At the PBEsol level, AlBPSb (P3m1, no. 156) shows a bulk modulus of 91 GPa.